{"compound": "HfNF", "space_group": "No. 166", "method": "HSE06", "theoretical band-gap energy [eV]": 3.6}
{"compound": "YNaCs2Br6", "space_group": "No. 14", "method": "HSE06", "theoretical band-gap energy [eV]": 5.5}
{"compound": "C10H7F2N3O", "space_group": "No. 2", "system": "under 0.5 GPa", "method": "HSE03", "theoretical band-gap energy [eV]": 4.1}
{"compound": "CdMgTe2", "space_group": "No. 31", "method": "RS-DDH", "theoretical band-gap energy [eV]": 2.5}
{"compound": "Ga2Pd7Zr", "space_group": "No. 139", "method": "r2SCAN", "theoretical band-gap energy [eV]": 0.0}
{"compound": "NpLi4O5", "space_group": "No. 87", "method": "r2SCAN+rVV10", "theoretical band-gap energy [eV]": 2.0}
{"compound": "trigonal LN", "system": "+1% biaxial (0001) strain at constant perpendicular cell length", "method": "LDA", "theoretical band-gap energy [eV]": 3.5, "measured": "unstrained LiNbO3 (trigonal, R3c): band gap = 4.2 eV (single crystal)"}
{"compound": "BaNd2In2O7", "space_group": "P42/mnm", "method": "HSE06", "remark": "4f levels left out", "theoretical band-gap energy [eV]": 4.0}
{"compound": "GaAlY", "space_group": "No. 187", "system": "fixed YAlSi cell", "method": "PBEsol", "theoretical band-gap energy [eV]": 0.0}
{"compound": "Ag2ICl", "space_group": "No. 122", "method": "HSE06", "theoretical band-gap energy [eV]": 2.5}
{"compound": "Pt4Pd", "space_group": "No. 12", "method": "vdW-DF-cx", "theoretical band-gap energy [eV]": 0.0}
{"compound": "Sc4Mn4Si7", "space_group": "I4/mmm", "method": "r2SCAN", "theoretical band-gap energy [eV]": 0.0}
{"compound": "Ru4Bi3SrO14", "space_group": "No. 5", "method": "HSE06", "theoretical band-gap energy [eV]": 0.0}
{"compound": "antimony (Sb)", "space_group": "No. 44", "method": "HSE06", "theoretical band-gap energy [eV]": 0.0, "measured": "Sb (amorphous): band gap = 0.1 eV"}
{"compound": "IrGeTe4", "space_group": "No. 10", "system": "fixed IrSnTe4 cell", "method": "rVV10", "theoretical band-gap energy [eV]": 0.0}
{"compound": "NbPSe", "space_group": "No. 71", "method": "r2SCAN", "theoretical band-gap energy [eV]": 0.0}
{"compound": "PtZnO3", "space_group": "No. 148", "method": "r2SCAN", "theoretical band-gap energy [eV]": 2.0}
{"compound": "MoMg3O6", "space_group": "No. 146", "method": "r2SCANh", "theoretical band-gap energy [eV]": 3.7}
{"compound": "C16H14Cl2O3", "space_group": "No. 4", "method": "HSE06", "theoretical band-gap energy [eV]": 3.3}
{"compound": "orthorhombic dinickel germanide", "method": "r2SCAN", "theoretical band-gap energy [eV]": 0.0}
{"compound": "silicon diiodide (SiI2)", "space_group": "No. 148", "method": "r2SCAN", "theoretical band-gap energy [eV]": 2.4}
{"compound": "CuIrW2", "space_group": "No. 65", "method": "HISS", "theoretical band-gap energy [eV]": 0.0}
{"compound": "beta-tin", "space_group": "No. 141", "system": "ε_[100] = +1%, uniaxial", "method": "HSE06", "theoretical band-gap energy [eV]": 0.0, "measured": "unstrained Sn (I41/amd): band gap = 0 eV (a metal, no gap)"}
{"compound": "Cu2CaSi", "space_group": "No. 166", "method": "HSE06", "theoretical band-gap energy [eV]": 0.0}
{"compound": "ZnBe3SeTe3", "space_group": "No. 6", "method": "HSE03", "theoretical band-gap energy [eV]": 2.1}
{"compound": "Co3MnSe4", "space_group": "P-4m2", "method": "r2SCAN+rVV10", "theoretical band-gap energy [eV]": 1.0}
{"compound": "ZrAg2Tl2S4", "space_group": "No. 12", "method": "HSE06", "theoretical band-gap energy [eV]": 1.4}
{"compound": "Nb4VS8", "space_group": "P63/mmc", "method": "r2SCAN+rVV10", "theoretical band-gap energy [eV]": 0.0}
{"compound": "Ra2CdB6O12", "space_group": "R-3", "method": "HSE06", "theoretical band-gap energy [eV]": 6.0}
{"compound": "La6TeSe3S2", "space_group": "No. 12", "method": "HSE06", "theoretical band-gap energy [eV]": 0.0}
{"compound": "ScYS2", "space_group": "No. 8", "method": "HSE06", "theoretical band-gap energy [eV]": 0.0}
{"compound": "Si8Ge3C3Sn2", "space_group": "No. 6", "system": "under 4.5 GPa", "method": "r2SCAN", "theoretical band-gap energy [eV]": 0.0}